{"formula": "B2 AlRu", "xc": "PBEsol+DMFT", "highest long-lived on-site d-electron moment in the paramagnetic (PM) phase [Bohr magnetons]": 0.128, "largest instantaneous d-shell moment m_inst [Bohr magnetons]": 1.409, "m*/m_band": 1.203}
{"formula": "BiSnNi", "sg": "R-3m", "xc": "PBEsol+DMFT", "highest long-lived on-site d-electron moment in the paramagnetic (PM) phase [Bohr magnetons]": 0.021, "largest instantaneous d-shell moment m_inst [Bohr magnetons]": 0.940, "m*/m_band": 1.096}